TaMnRu2 (space group P4/mmm) by r²SCAN -> bulk elastic modulus 241 GPa